Computed values

We ran r2SCAN+U on Mg₅VO₆ [C2/m, monoclinic] and found that its rms atomic displacement of magnesium per Cartesian direction at 0 K is 0.047 Å, its rms atomic displacement of vanadium per Cartesian direction at 0 K is 0.036 Å and its rms atomic displacement of oxygen per Cartesian direction at 0 K is 0.051 Å.
When In₄PAsSb₂ [C2, monoclinic] is calculated with DFT (PBEsol), the mean atomic volume is 30.5 Å3/atom.
When Cs₃KTh₂Te₆ [C2/m, monoclinic] is calculated with r2SCAN+rVV10, the mean Bader atomic volume of cesium is 41.6 Å³, the mean Bader atomic volume of potassium is 22.4 Å³, the mean Bader atomic volume of thorium is 24.8 Å³ and the mean Bader atomic volume of tellurium is 53.6 Å³.
When Ti₄GaPb [P6̄m2, hexagonal] is calculated with DFT-LDA, the DOS within ~0.2 eV of EF is 1.090 states/eV per atom.
When the (0001) surface of HgIn [R-3m] (ending in In over Hg) is calculated with r2SCAN meta-GGA, the work function Φ is 4.01 eV.
We ran r2SCAN meta-GGA on Cu₃In₃O₈ [P2₁/c, monoclinic] (600 K) and found that its 50% thermal conductivity accumulation frequency at 100 nm grain size is 64 cm^-1 and its 90% thermal conductivity accumulation frequency at 100 nm grain size is 178 cm^-1.
When rock-salt ytterbium telluride is calculated with r2SCAN+rVV10, the mean Bader atomic volume of ytterbium is 17.6 Å³ and the mean Bader atomic volume of tellurium is 42.7 Å³.
When NbP₂O₇ (niobium pyrophosphate) [P2₁, monoclinic] is calculated with r2SCAN meta-GGA, the average vibrational frequency of the niobium atoms is 239 cm^-1, the average vibrational frequency of the phosphorus atoms is 641 cm^-1 and the average vibrational frequency of the oxygen atoms is 518 cm^-1.
We ran r2SCAN meta-GGA on Ti₃TaRu₂ [P4/mmm, tetragonal] and found that its mean Bader charge on titanium atoms is 1.28 e, its mean Bader charge on tantalum atoms is -0.76 e and its mean Bader charge on ruthenium atoms is -1.53 e.
When Sc₂SnSe [Pmmn, orthorhombic] is calculated with r2SCAN meta-GGA, the number of 4p electrons per selenium atom in filled states is 4.8 and the centroid of the occupied Se 4p PDOS (EF = 0) is -4.72 eV.
When MgNiAl₃ [P2₁/m, monoclinic] is calculated with r2SCAN meta-GGA, the modulus of the nickel nuclear quadrupole coupling e²Qq/h is 5.12 MHz and the highest Ni NQR frequency is 2.73 MHz.
We ran r2SCAN meta-GGA on Nd₂Ni₁₂P₇ [P6̄, hexagonal] and found that its Fermi-level DOS projected onto Nd 5d orbitals (per eV per Nd atom) is 0.41, its Fermi-level DOS projected onto Ni 3d orbitals (per eV per Ni atom) is 0.51 and its Fermi-level DOS projected onto P 3p orbitals (per eV per P atom) is 0.26.